DFT results

According to DFT-PBEsol, the (11-20) ZrNb2MoN4 surface [P3m1, No. 156] (6.0 Å thick film) has a surface energy of 2.38 J/m2.
At the DFT (r2SCAN) level, the (221) Zr3Si2 surface [P4/mbm, No. 127] shows a surface energy of 2.09 J/m2.
At the DFT (r2SCAN) level, the (211) surface of La3SnN [Pm-3m] shows a surface energy of 0.94 J/m2.
According to DFT (r2SCAN), the (110) surface of TaMn [Pm-3m] (no spin) has a surface energy of 3.32 J/m2.
At the r²SCAN+rVV10 level, the (001) surface of MgZn3Se4 [I-42m] shows a surface energy of 0.69 J/m2.
According to DFT (r2SCAN), the (301) MgPd4H4 surface [I4/m, No. 87] has a surface energy of 1.02 J/m2.
According to DFT (LDA), the (10-10) Sc3Pt2 surface [P-3m1, No. 164] (3.9 Å thick film) (remark: doubtful: it includes the strain energy of another functional's geometry) has a surface energy of 1.97 J/m2.
According to r²SCAN+rVV10, the (013) surface of Cs2Au3 [Immm] has a surface energy of 0.54 J/m2.
At the DFT (r2SCAN) level, the (10-1) BaSiO3 surface [C2/c, No. 15] (top layer O, then Ba) shows a surface energy of 0.58 J/m2.
At the DFT (r2SCAN) level, the (401) Sc3Al8Ge surface [C2/m, No. 12] shows a surface energy of 1.13 J/m2.
According to DFT (LDA), the (001) NiAu2 surface [C2/m, No. 12] (13.4 Å thick film) (remark: doubtful: it includes the strain energy of another functional's geometry) has a surface energy of 1.83 J/m2.
According to DFT (r2SCAN), the (010) Tb3ThN4 surface [Cmmm, No. 65] has a surface energy of 1.13 J/m2.
According to DFT (r2SCAN), the (102) surface of Fe5B3 [I4/mcm] has a surface energy of 2.56 J/m2.
At the DFT (r2SCAN) level, the (11-20) wurtzite BeO surface [P63mc, No. 186] shows a surface energy of 1.62 J/m2.
At the r²SCAN+rVV10 level, the (221) SnSe2 surface [Pa-3, No. 205] shows a surface energy of 0.24 J/m2.
At the DFT (r2SCAN) level, the (001) Y5Ge4 surface [Cmce, No. 64] shows a surface energy of 1.10 J/m2.